PtPdSi2S6 (space group Cm, monoclinic) by hybrid DFT (HSE06) -> median optical transition energy E_med 6.838 eV
InAlGa4Y2N8 (space group Amm2, orthorhombic) by DFT (r2SCAN) -> median optical transition energy E_med 6.533 eV
PoBiBr (space group P3m1), +3% uniaxial strain along [11-20] by rev-vdW-DF2 -> median optical transition energy E_med 2.758 eV
B5AlN4As2 (space group R3, rhombohedral), on the lattice of B5AlN4P2 by DFT-PBEsol -> median optical transition energy E_med 6.691 eV
SeO2 (space group P42/mbc) by r2SCAN+D4 -> median optical transition energy E_med 7.223 eV
ZnHgV2O7 (space group C2), C2 order with 33% unlike pairs by hybrid DFT (HSE06) -> median optical transition energy E_med 7.132 eV
POCl3 (space group Pmn2_1, orthorhombic) by rev-vdW-DF2 -> median optical transition energy E_med 9.383 eV
Al3B3N3SbP2 (space group P31m, trigonal) by PBEsol+D3(BJ) -> median optical transition energy E_med 5.152 eV
cadmium carbide (Cd2C3) (space group C2/m, monoclinic) by DFT (r2SCAN) -> median optical transition energy E_med 4.442 eV
AlScGa4Y2N8 (space group Amm2, orthorhombic) by DFT (r2SCAN) -> median optical transition energy E_med 6.449 eV
SnGeSe4 (space group P2221), 2 + 2 superlattice by r2SCAN+D3(BJ) -> median optical transition energy E_med 4.942 eV
cubic perovskite NbKO3, +2% uniaxial strain along [001] by DFT (r2SCAN) -> median optical transition energy E_med 5.386 eV, strain energy Es 5.640 meV per atom, applied uniaxial stress (σ > 0 for tension) 7.205 GPa
β-PbO (space group Pbcm) by hybrid DFT (HSE06) -> median optical transition energy E_med 5.955 eV
InB3AsSb3 (space group Amm2, orthorhombic) by DFT (r2SCAN) -> median optical transition energy E_med 4.098 eV
chalcopyrite AlAgSe2 (space group I-42d, tetragonal), +1% uniaxial strain along [001], other dimensions held by DFT-PBEsol -> median optical transition energy E_med 4.870 eV, strain energy Es 0.511 meV per atom, applied uniaxial stress (σ > 0 for tension) 0.720 GPa
CO2 (space group R-3m, rhombohedral), at 0.5 GPa by mTASK -> median optical transition energy E_med 11.44 eV